Simulation summary

At the DFT (r2SCAN) level, Y₂SnGe [C2/m, No. 12] (2/2 superlattice) shows a mean bond length at the Sn site for 9-fold coordination of 3.117 angstrom and a mean bond length at the Ge site for 9-fold coordination of 3.034 angstrom.